CdFe4V2O12 (space group P1) | r2SCAN+U | mass density 4.50 g/cm^3 | energy relative to competing phases 73 meV atom⁻¹
hexagonal scandium gallium nitride (Sc$_4$GaN$_3$) (space group P6$_3$/mmc) | r2SCAN | mass density 4.47 g/cm^3 | energy relative to competing phases 23 meV atom⁻¹ | atomisation energy per atom 5.95 eV per atom | DOS(E$_F$) 0.23 per eV per atom
tungsten-hafnium-boron glass (52 at.% W, 8 at.% Hf and 40 at.% B) | r2SCAN (remark: a learned potential made the glass) | ρ 15.12 g/cm^3 | mean coordination number 11.1 | average bond distance 2.603 angstrom | formation energy E$_f$ -0.0522 eV per atom
CuPtS2 (space group P42/mmc) | r2SCAN+rVV10 | mass density 7.52 g/cm^3 | energy relative to competing phases 24 meV atom⁻¹ | atomisation energy per atom 4.48 eV per atom | DOS(E$_F$) 0.42 per eV per atom
hexagonal Cu-In compound Cu$_3$In (space group P6$_3$/mmc) | r2SCAN | mass density 9.16 g/cm^3 | energy relative to competing phases 21 meV atom⁻¹ | atomisation energy per atom 3.53 eV per atom | DOS(E$_F$) 0.32 per eV per atom
monoclinic potassium lithium titanium fluoride (K$_3$Li$_2$Ti$_2$F$_{11}$) (space group C2/m) | r2SCAN+U | mass density 3.15 g/cm^3 | energy relative to competing phases 11 meV atom⁻¹
YAlH6 (space group R-3m) | r2SCAN | mass density 3.00 g/cm^3 | energy relative to competing phases 36 meV atom⁻¹ | atomisation energy per atom 3.07 eV per atom
trigonal Ni-Rh-In compound Ni$_4$RhIn (space group P3m1) | r2SCAN | mass density 9.73 g/cm^3 | energy relative to competing phases 205 meV atom⁻¹ | atomisation energy per atom 4.38 eV per atom | DOS(E$_F$) 0.79 per eV per atom
CrV2Te6 (space group C2/m) | r2SCAN+rVV10 | mass density 6.52 g/cm^3
Nb3Co4B7 (space group Cmcm) | r2SCAN | mass density 7.62 g/cm^3 | energy relative to competing phases 6 meV atom⁻¹ | atomisation energy per atom 6.37 eV per atom | DOS(E$_F$) 0.37 per eV per atom
cubic silver tantalum selenide (Ag$_3$TaSe$_4$) (space group P$\bar{4}$3m) | r2SCAN | mass density 5.64 g/cm^3 | energy relative to competing phases -45 meV atom⁻¹ | atomisation energy per atom 3.82 eV per atom
rhombohedral zirconium niobium carbide (Zr$_2$Nb$_2$C$_3$) (space group R$\bar{3}$m) | r2SCAN | mass density 7.08 g/cm^3 | energy relative to competing phases 19 meV atom⁻¹ | atomisation energy per atom 7.54 eV per atom | DOS(E$_F$) 0.24 per eV per atom
tetragonal Mn-Co compound Mn$_{20}$Co$_{59}$ (space group I$\bar{4}$) | r2SCAN | mass density 8.30 g/cm^3 | energy relative to competing phases 37 meV atom⁻¹ | atomisation energy per atom 4.42 eV per atom | DOS(E$_F$) 0.60 per eV per atom
germanium-silicon-sulfur glass (9 at.% Ge, 18 at.% Si and 73 at.% S) | a learned potential | ρ 1.841 g/cm^3 | number density 31.675 atoms/nm³ | mean coordination number 2.554
orthorhombic cobalt tantalum sulfide (Co$_3$Ta$_2$S$_8$) (space group Pbam) | r2SCAN | mass density 5.40 g/cm^3
monoclinic manganese platinum arsenide (Mn$_5$PtAs$_2$) (space group C2) | r2SCAN+rVV10 | mass density 8.33 g/cm^3 | energy relative to competing phases 110 meV atom⁻¹ | atomisation energy per atom 4.06 eV per atom | DOS(E$_F$) 0.43 per eV per atom
Si$_{30.1}$Sc$_{3.2}$Ta$_{2.1}$O$_{52.9}$N$_{11.6}$ glass | a learned potential | ρ 2.848 g/cm^3 | number density 71.908 atoms/nm³ | ⟨CN_cation⟩ 4.164
orthorhombic Sc-Ti-Pt compound Sc$_2$TiPt$_3$ (space group Immm) | r2SCAN | mass density 11.38 g/cm^3 | mean NN distance 2.684 angstrom | unit-cell parameter a 3.318 angstrom | unit-cell edge length b 4.300 angstrom | c 14.79 angstrom | average of the 8 shortest interatomic distances from the Ti site 2.663 angstrom
orthorhombic Ga$_5$AsSe$_4$ (space group Immm) | r2SCAN | mass density 6.130 g/cm^3 | mean NN distance 2.679 angstrom | unit-cell parameter a 3.832 angstrom | unit-cell edge length b 5.430 angstrom | c 19.25 angstrom | average of the 6 shortest interatomic distances from the Ga site 2.717 angstrom
monoclinic lanthanum manganese hafnium oxide (LaMnHfO$_5$) (space group P2$_1$) | r2SCAN+U | mass density 7.10 g/cm^3 | energy relative to competing phases 61 meV atom⁻¹
cubic Mn-Pt compound Mn$_3$Pt (space group Pm$\bar{3}$m), (110) plane strained biaxially by +3% | PBEsol (remark: doubtful) | mass density 12.02 g/cm^3 | mean NN distance 2.568 angstrom | shortest Mn–neighbor distance in the first coordination shell 2.568 angstrom | maximum distance from Mn to its first-shell neighbors 2.616 angstrom | strain perpendicular to the (110) plane 1.091 %
rhombohedral thallium dysprosium indium selenide (TlDy$_2$InSe$_4$) (space group R$\bar{3}$m) | r2SCAN+rVV10 | mass density 7.09 g/cm^3 | energy relative to competing phases 19 meV atom⁻¹
cubic Mg$_4$SnSiO$_8$ (space group F$\bar{4}$3m) | r2SCAN | mass density 4.262 g/cm^3 | mean NN distance 1.868 angstrom | unit-cell parameter a 8.338 angstrom | mean bond length at the Si site for 4-fold coordination 1.690 angstrom | mean bond length at the Sn site for 4-fold coordination 1.938 angstrom
Al2Se2ClBr (space group Cm) | HSE06+D3 | mass density 3.050 g/cm^3 | mean NN distance 2.254 angstrom | unit-cell parameter a 14.71 angstrom | unit-cell edge length b 3.792 angstrom | c 6.413 angstrom | lattice angle β of the conventional cell 95.21 degrees
rhombohedral Ca-Mn-Ir compound Ca$_2$MnIr$_3$ (space group R$\bar{3}$m) | r2SCAN | mass density 11.05 g/cm^3 | energy relative to competing phases -31 meV atom⁻¹ | atomisation energy per atom 5.29 eV per atom | DOS(E$_F$) 0.75 per eV per atom
germanium-silicon-tellurium-selenium glass (19 at.% Ge, 12 at.% Si, 35.2 at.% Te and 33.8 at.% Se) | a learned potential | ρ 4.352 g/cm^3 | number density 29.522 atoms/nm³ | mean coordination number 2.646
NdNi₂Sn₂ (space group P4/nmm) | r2SCAN | mass density 8.40 g/cm^3
monoclinic Sr$_5$Si$_2$N$_6$ (space group C2/c) | r2SCAN | mass density 4.45 g/cm^3 | energy relative to competing phases -57 meV atom⁻¹ | atomisation energy per atom 4.82 eV per atom
tetragonal lutetium bismuth oxide (Lu$_2$BiO$_2$) (space group I4/mmm) | r2SCAN | mass density 10.33 g/cm^3 | energy relative to competing phases -50 meV atom⁻¹ | atomisation energy per atom 6.19 eV per atom | DOS(E$_F$) 0.11 per eV per atom
tetragonal Sr$_2$AlO$_3$F (space group P4/nmm) | r2SCAN+rVV10 | mass density 4.93 g/cm^3 | energy relative to competing phases 9 meV atom⁻¹ | atomisation energy per atom 5.92 eV per atom
tetragonal Mg-La-Zn compound Mg$_4$LaZn$_3$ (space group P4/mmm) | r2SCAN | mass density 3.999 g/cm^3 | mean NN distance 2.747 angstrom | unit-cell parameter a 4.472 angstrom | c 8.975 angstrom | first-shell ⟨d⟩ at the Zn site 2.683 angstrom
hexagonal Pa-Zn compound PaZn$_3$ (space group P6$_3$/mmc) | r2SCAN | mass density 9.67 g/cm^3 | energy relative to competing phases 79 meV atom⁻¹ | atomisation energy per atom 2.76 eV per atom | DOS(E$_F$) 1.04 per eV per atom